Crystal & Symmetry & experiment & Method & C$_V$ at 50 K [J/(mol K)] & C$_V$ at 100 K [J/(mol K)] & C$_V$ at 200 K [J/(mol K)] & C$_V$ at 298 K [J/(mol K)] & C$_V$ at 600 K [J/(mol K)] & C$_V$ at 1000 K [J/(mol K)] \\
\hline
Ba$_2$VO$_4$ & P2$_1$/c & - & r2SCAN+U & 43.4 & 86.8 & 126.7 & 145.6 & 165.2 & 170.8 \\
InAsO4 & Pnma & InAsO4 (phase not stated): heat capacity 119.32 J/(mol K) (298 K) & r²SCAN & 19.8 & 48.6 & 87.6 & 109.2 & 135.6 & 144.0 \\
NaErCl$_4$ & P2/c & - & r2SCAN+rVV10 & 55.8 & 101.4 & 133.2 & 141.6 & 147.6 & 148.8 \\
Zn$_2$Al$_2$S$_5$ & P2$_1$ & - & r²SCAN & 43.2 & 99.9 & 166.5 & 193.5 & 216.0 & 221.4 \\
SrGe$_2$B$_2$O$_8$ & Pnma & - & r²SCAN & 30 & 81 & 152 & 203 & 278 & 306 \\
Cu2MnGaTe4 & I-42m & - & r2SCAN+rVV10 & 83.2 & 146.4 & 183.2 & 192.0 & 197.6 & 199.2 \\
LiGaGeO$_4$ & R$\bar{3}$ & - & r²SCAN & 17.5 & 48.3 & 94.5 & 123.2 & 157.5 & 168.0 \\
calcium ferrite-type CaAl2O4 & Pnma & CaAl2O4 (P21/c): heat capacity 120.8 J/(mol K) (298.15 K) & r²SCAN & 3.5 & 25.9 & 84.7 & 120.4 & 157.5 & 168.0 \\
FeSn$_2$(CN)$_6$ & P$\bar{3}$ & - & r2SCAN+rVV10 & 60 & 125 & 212 & 258 & 312 & 340 \\
Na$_5$CaBr$_7$ & Cmcm & - & r2SCAN+rVV10 & 147 & 251 & 303 & 315 & 321 & 324 \\
YInSeS & R3m & - & r2SCAN+rVV10 & 43.6 & 72.4 & 90.8 & 95.6 & 98.8 & 99.2 \\
CoAl$_2$O$_4$ spinel & - & heat capacity 132.23 J/(mol K) (298 K) & r2SCAN+U & 6.3 & 28.7 & 82.6 & 118.3 & 156.8 & 168.0 \\
SrCaMgSbP & Cmc2$_1$ & - & r2SCAN+rVV10 & 37.0 & 78.5 & 108.5 & 117.0 & 122.5 & 124.0 \\
Sr$_2$BiIn$_3$O$_8$ & R3m & - & r²SCAN & 63 & 141 & 245 & 293 & 333 & 343 \\
SrAl$_4$O$_7$ & C2/c & - & r²SCAN & 24 & 73 & 150 & 200 & 264 & 286 \\
HfV2Ga4 & I4/mmm & - & r²SCAN & 39.9 & 100.8 & 149.1 & 162.4 & 171.5 & 173.6 \\
NbPt$_2$ & Immm & - & r²SCAN & 26.4 & 54.0 & 68.4 & 72.0 & 74.1 & 74.7 \\
K$_2$Sn$_2$Se$_5$ & C2/c & - & r2SCAN+rVV10 & 101.7 & 170.1 & 207.0 & 216.0 & 222.3 & 224.1 \\
Rb$_2$Sr$_2$(CO$_3$)$_3$ & I2$_1$3 & - & r²SCAN & 90 & 176 & 237 & 272 & 338 & 371 \\
Ca3AsCl3 & Pm-3m & - & r2SCAN+rVV10 & 53.9 & 116.2 & 155.4 & 165.2 & 172.2 & 173.6 \\
scheelite-type YAsO$_4$ & - & YAsO4 (I41/amd): heat capacity 120.75 J/(mol K) (single crystal, 298.15 K) & r²SCAN & 12.0 & 42.0 & 84.6 & 108.0 & 135.6 & 144.0 \\
CuTi$_2$O$_2$(PO$_4$)$_2$ & P2$_1$/c & - & r²SCAN & 30 & 93 & 190 & 248 & 326 & 354 \\
MnAlSiO5 & Pnnm & - & r2SCAN+U & 8.8 & 38.4 & 92.8 & 128.8 & 174.4 & 189.6 \\
BaGd2O4 & Fd-3m & - & r²SCAN & 35.7 & 77.7 & 129.5 & 150.5 & 168.0 & 172.2 \\
GdP$_5$ & P2$_1$/m & - & r²SCAN & 27.6 & 64.2 & 108.6 & 127.2 & 143.4 & 147.6 \\
ordered CaSn$_{0.75}$Ge$_{0.25}$N$_2$ & R$\bar{3}$m & - & r²SCAN & 9.6 & 31.6 & 63.2 & 79.2 & 93.6 & 97.6 \\
Ba$_2$ZnSb$_2$ & Cmc2$_1$ & - & r2SCAN+rVV10 & 71.0 & 106.0 & 119.5 & 122.5 & 124.0 & 124.5 \\
Ba$_3$Mg$_2$Sb$_4$ & C2/m & - & r2SCAN+rVV10 & 113.4 & 175.5 & 208.8 & 216.9 & 222.3 & 224.1 \\
3R-WS$_2$ & - & WS2 (P63/mmc): heat capacity 63.5 J/(mol K) (298 K) & r2SCAN+rVV10 & 9.6 & 26.4 & 52.2 & 63.0 & 71.7 & 73.5 \\
CH$_2$HgN$_5$ & P2$_1$/c & - & r2SCAN+rVV10 & 33.3 & 57.6 & 85.5 & 108.0 & 158.4 & 188.1 \\
Ag$_2$HgGeTe$_3$S & Cm & - & r2SCAN+rVV10 & 101.6 & 152.8 & 184.0 & 192.0 & 197.6 & 199.2 \\
ZrSeS & P21/m & - & r2SCAN+rVV10 & 19.2 & 43.8 & 63.6 & 69.3 & 73.5 & 74.4 \\